* Mn2P2O7 (space group P21/c): MACE-MPA-0 (machine-learned potential) (remark: not the ground state) unit-cell volume (22 atoms) 263.1 Å³
* TaTiCa2O6 (space group #11): r2SCAN+U unit cell volume 238.4 Å³, number of formula units Z 2
* ReAgO4 (space group #88): PBEsol cell volume (Z = 4) 322.3 Å³, volume per atom 13.43 Å³
* BiAgLi2S4 (space group #121): MACE-MPA-0 (machine-learned potential) cell volume (16 atoms) 373.0 Å³, volume per atom 23.31 Å³
* calcium-ferrite-type Co2CaO4: r2SCAN+U unit cell volume 261.5 Å³, number of formula units Z 4
* Al2O3 (space group P63/mmc): LDA volume of the unit cell 88.45 Å³, number of atoms in the cell 10
* Li2GeWO6 (space group P4/m): r2SCAN+rVV10 volume of the conventional unit cell 99.90 Å³, number of atoms in the cell 10
* Cu2Co (space group #225): MACE-MPA-0 (machine-learned potential) volume of the unit cell (12 atoms) 175.4 Å³, volume per atom 14.62 Å³
* BiInSe2Te (space group R-3m): PET-OMat-S+D3(BJ) (machine-learned potential) unit cell volume (hexagonal axes, Z = 6) 844.9 Å³
* Ti2W3Ta2 (space group #166): SCAN+rVV10 volume of the conventional unit cell (hexagonal axes, 21 atoms) 339.2 Å³
* ZrSSe (space group Pnma): HSE06 cell volume (12 atoms) 259.5 Å³
* HfTaGa (space group Ima2): MACE-MPA-0 (machine-learned potential) conventional cell volume (Z = 4) 216.7 Å³, volume per atom 18.06 Å³
* Cu3Au-type Pt3Ti: PBE volume of the conventional unit cell (Z = 1) 61.46 Å³
* ZnKAs (space group #194): r2SCAN+rVV10 volume of the conventional unit cell (6 atoms) 154.1 Å³
* Mn3SrO4 (space group #186): r2SCAN+U cell volume 239.4 Å³, number of atoms in the cell 16, volume per atom 14.96 Å³
* KZnSb (space group P63/mmc): LDA volume of the unit cell (Z = 2) 172.0 Å³, volume per atom 28.66 Å³
* ScRhNiZn (space group F-43m): BLYP unit-cell volume 243.2 Å³, number of formula units Z 4
* TaW2Mo3C6 (space group P3m1): r²SCAN cell volume V 127.0 Å³, number of atoms in the cell 12
* Pt4Pd4KSi8 (space group #75): r²SCAN volume of the unit cell 317.6 Å³, number of formula units Z 1
* Al2GaScN4 (space group #111): PBE cell volume V 95.25 Å³, number of formula units Z 1
* Ge2As2Te5 (space group P-3m1): optB86b-vdW unit cell volume (Z = 1) 246.5 Å³
* wolframite TaInO4 (space group #13): PBE unit cell volume 150.2 Å³, number of atoms in the cell 12
* Pb2BiVO6 (space group P4/mmm): PBE (remark: not the ground state) volume of the unit cell (10 atoms) 150.1 Å³
* Al2LuYO6 (space group #14): SevenNet-l3i5 (machine-learned potential) unit cell volume 244.0 Å³, number of atoms in the cell 20, volume per atom 12.20 Å³
* Zn2CdMgTeS3 (space group #8): PET-OMAD-S (machine-learned potential) unit cell volume 375.3 Å³, number of formula units Z 2, volume per atom 23.46 Å³
* CdPbSn2Se4 (space group #65): PBEsol unit cell volume (Z = 2) 410.6 Å³, volume per atom 25.66 Å³
* Ni2LaO4 (space group #88): PBE unit cell volume (Z = 4) 332.6 Å³
* Zr4Cu3SrO12 (space group #204): r2SCAN+U unit cell volume (40 atoms) 475.6 Å³, volume per atom 11.89 Å³
* CuO (space group #186): MACE-MPA-0 (machine-learned potential) (remark: doubtful: it relaxed to a cell whose proportions differ from the given one's by over 8%) unit cell volume 46.17 Å³, number of atoms in the cell 4
* Pt2Si3 (space group #194): PET-OMat-S (machine-learned potential) cell volume V 163.0 Å³, number of formula units Z 2
* TaVC (space group Cm): r2SCAN+SOC unit cell volume 222.4 Å³, number of formula units Z 6
* Ca2BaH6 (space group #129): r²SCAN unit cell volume (18 atoms) 268.4 Å³, volume per atom 14.91 Å³